First-principles data

r2SCAN meta-GGA gives hexagonal HSeY (P6̄m2) a volume of the unit cell of 50.04 Å³ and a number of formula units Z of 1.

r2SCAN+rVV10 predicts that Sc2SnO4 (C2/c) has a cell volume V (56 atoms) of 799.1 Å³.